Computed values

Within r²SCAN, the (101) surface of GdNiSb2 (P4/nmm) (ending in Sb over NiSb) is found to have a half the trace of the surface stress tensor (tensile positive) of 1.5 N/m.

The (11-1) surface of C10H8O6Zn (C2/c) (ending in O (out of CO) over half a plane of H, half a plane of H, H, H, C (out of CO) and C) was studied in r2SCAN+rVV10, where its half the trace of the surface stress tensor (tensile positive) equals 0.1 N/m.

the F5 V1 (001) surface (Pnma) (F termination above F and 2 F) was studied in r2SCAN+rVV10, where its half the trace of the surface stress tensor (tensile positive) equals 0.2 N/m.

Within r²SCAN, the B1 YSe (110) surface (YSe termination above YSe) is found to have a half the trace of the surface stress tensor (tensile positive) of 1.2 N/m.

Within r²SCAN, the As4 Mo5 (310) surface (I4/m) (As termination above Mo, As and Mo) is found to have a half the trace of the surface stress tensor (tensile positive) of 0.3 N/m.

the Ba2 Fe1 N2 Ni2 (001) surface (Cmce) (half a plane of Fe termination above Ba) was studied in r²SCAN, where its half the trace of the surface stress tensor (tensile positive) equals 1.5 N/m.

Within r²SCAN, the Ca1 Cu1 Ge1 Si2 Sr1 (010) surface (Fmmm) (half a plane of SrCa termination above CuGeSi₂) is found to have a half the trace of the surface stress tensor (tensile positive) of -0.3 N/m.

Within r²SCAN, the (111) surface of Ti2NiIr (Fm-3m) (ending in half a plane of Ni over Ti) is found to have a half the trace of the surface stress tensor (tensile positive) of 2.8 N/m.

Within r2SCAN+rVV10, the Au2 Cs2 S4 Sn1 (001) surface (Fddd) (CsAu termination above 2 S) is found to have a half the trace of the surface stress tensor (tensile positive) of 0.2 N/m.

Within r²SCAN, the In4 Sr3 Zn2 (001) surface (C2/m) (In termination above Zn) is found to have a half the trace of the surface stress tensor (tensile positive) of 0.4 N/m.

Within r2SCAN+rVV10, the Ga1 Te2 Tl1 (100) surface (I4/mcm) (Te termination above TlGa) is found to have a half the trace of the surface stress tensor (tensile positive) of 0.3 N/m.

Within r²SCAN, the Cu2 Mo1 O4 (111) surface (Fddd) (half a plane of Cu termination above CuO₃) is found to have a half the trace of the surface stress tensor (tensile positive) of -0.2 N/m.

the Ba1 Sr5 Te6 (111) surface (C2/m) (Sr₂Te₂ termination above BaSrTe₂) was studied in r2SCAN+rVV10, where its half the trace of the surface stress tensor (tensile positive) equals 0.4 N/m.

Within r²SCAN, the Ir2 La1 Si1 (100) surface (Cmcm) (Ir2 La1 Si1 termination above Ir2 La1 Si1) is found to have a half the trace of the surface stress tensor (tensile positive) of 2.3 N/m.

the Ni3 Pt1 (101) surface (I4/mmm) (half a plane of Ni termination above Ni and Pt) was studied in r²SCAN, where its half the trace of the surface stress tensor (tensile positive) equals 1.0 N/m.

The (0001) surface of Pt2ZnAl2 (P-3m1) (ending in Al over Pt) was studied in r²SCAN, where its half the trace of the surface stress tensor (tensile positive) equals 1.4 N/m.

Within r²SCAN, the Cr2 Ge1 S4 (111) surface (Fd3̄m) (half a plane of Cr termination above Ge) is found to have a half the trace of the surface stress tensor (tensile positive) of 1.1 N/m.

the Gd1 P5 (010) surface (P2₁/m) (half a plane of GdP termination above P) was studied in r²SCAN, where its half the trace of the surface stress tensor (tensile positive) equals 1.0 N/m.

the Au4 Ge4 La3 (121) surface (Immm) (Au termination above Ge) was studied in r²SCAN, where its half the trace of the surface stress tensor (tensile positive) equals 0.7 N/m.

Within r2SCAN+rVV10, the ordered Hg₀.₅Cd₀.₅Se (010) surface (Cm) (HgCdSe₂ termination above HgCdSe₂) is found to have a half the trace of the surface stress tensor (tensile positive) of 0.3 N/m.

the Cu3 Si1 (001) surface (Pmmn) (2 Cu termination above Si) was studied in r²SCAN, where its half the trace of the surface stress tensor (tensile positive) equals 1.3 N/m.

the Hf1 Si1 V1 (100) surface (P4/nmm) (Hf1 Si1 V1 termination above Hf1 Si1 V1) was studied in r²SCAN, where its half the trace of the surface stress tensor (tensile positive) equals 2.6 N/m.

the Nb1 O8 Sr6 (110) surface (Fm3̄m) (half a plane of Sr termination above 2 O) was studied in r²SCAN, where its half the trace of the surface stress tensor (tensile positive) equals 0.3 N/m.

Within r2SCAN+rVV10, the (40-1) surface of SbTe2Se6 (C2/m) (ending in Se over Te, Se, Se and Sb) is found to have a half the trace of the surface stress tensor (tensile positive) of 0.0 N/m.

The (100) surface of Mg2PdIn (P4/mmm) (ending in half a plane of PdIn over 2 Mg) was studied in r²SCAN, where its half the trace of the surface stress tensor (tensile positive) equals 1.4 N/m.

Within r²SCAN, the (111) surface of YbAg (Pm-3m) (ending in half a plane of Ag over Yb) is found to have a half the trace of the surface stress tensor (tensile positive) of 0.9 N/m.

Within r²SCAN, the Ge3 O1 Y5 (101̄0) surface (P6₃/mcm) (Ge termination above Y) is found to have a half the trace of the surface stress tensor (tensile positive) of 1.2 N/m.

Within r²SCAN, the (010) surface of SrBiO3 (P21/c) (ending in O over O and SrO) is found to have a half the trace of the surface stress tensor (tensile positive) of -0.2 N/m.

Within r²SCAN, the marcasite-type CoAs₂ (100) surface (As termination above Co) is found to have a half the trace of the surface stress tensor (tensile positive) of 0.6 N/m.

the Ir1 O9 P3 (011̄) surface (P1̄) (O termination above P) was studied in r²SCAN, where its half the trace of the surface stress tensor (tensile positive) equals 0.2 N/m.

Within r²SCAN, the fcc In (100) surface (In termination above In) is found to have a half the trace of the surface stress tensor (tensile positive) of 0.8 N/m.

the Mg1 Si1 Sr1 (100) surface (Pnma) (Sr termination above Mg) was studied in r²SCAN, where its half the trace of the surface stress tensor (tensile positive) equals 0.9 N/m.